DFT results

Q: What does r2SCAN with HSE06 band edges give for O-site C (C_O) in rutile germanium(IV) oxide (under the most favorable growth conditions for the defect) (remark: further charges may be stable)?
A: The E_f(q = 0, E_F = E_VBM) is 4.88 eV and the E_f(q = -1, E_F = E_VBM) is 7.08 eV.

Q: What does a photodiode's simulation (drift-diffusion, with HSE06's gap and AMSET on r2SCAN's bands) give for hexagonal YGaO3 (P6_3cm)?
A: The photodetector bandwidth is 8.44 GHz, the bandwidth-efficiency product (BEP) is 8.44 GHz, the photodiode saturation current density is 686.0 A/cm² and the quantum efficiency at a wavelength of 193 nm is 100 %.